Calculated properties

[DFT (r2SCAN)] tetragonal Hf₃Mn₂Cu (P4/mmm): colour CIELAB (L*) = 72, colour CIELAB (a*) = 0.00, colour CIELAB (b*) = 3, colour CIELAB (C*) = 3
[DFT (r2SCAN)] tetragonal CaAg₃Zn (I4mm): colour CIELAB (L*) = 92, colour CIELAB (a*) = -1, colour CIELAB (b*) = 2, colour CIELAB (C*) = 2
[DFT (r2SCAN)] tetragonal Sc₂GaAl (P4/mmm): colour CIELAB (L*) = 81, colour CIELAB (a*) = 0.00, colour CIELAB (b*) = 3, colour CIELAB (C*) = 3
[DFT (r2SCAN)] tetragonal La₃Y (I4/mmm): colour CIELAB (L*) = 86, colour CIELAB (a*) = -2, colour CIELAB (b*) = 1, colour CIELAB (C*) = 2